First-principles data

Al3Au4Mg2 in Cmce, orthorhombic by r2SCAN => density of states at the Fermi level 0.29 per eV per atom
Zn2FrF6 in P-31m, trigonal by r2SCAN => density of states at the Fermi level 0.48 per eV per atom
AlPtSr2O6 in P-1, triclinic by r2SCAN => density of states at the Fermi level 0.49 per eV per atom
V3Cr2Ga3 in Imm2 by r2SCAN => density of states at the Fermi level 0.43 per eV per atom
CrMn3Na3S8 in R-3m, rhombohedral by r2SCAN => density of states at the Fermi level 0.31 per eV per atom
Al6TaTi in P4/mmm, tetragonal by r2SCAN => density of states at the Fermi level 0.25 per eV per atom
Sc2Zr4C3S3 in C2/c by r2SCAN => density of states at the Fermi level 0.37 per eV per atom
CuCo4Sc in F-43m, cubic by r2SCAN => density of states at the Fermi level 0.74 per eV per atom
Ti3NS3 in P21/m by r2SCAN => density of states at the Fermi level 0.45 per eV per atom
GaInNb6 in R-3, rhombohedral by r2SCAN => density of states at the Fermi level 1.26 per eV per atom
Sr3Si5 in Fdd2 by r2SCAN => density of states at the Fermi level 0.18 per eV per atom
Au8Ga2Sn in C2/m by r2SCAN => density of states at the Fermi level 0.35 per eV per atom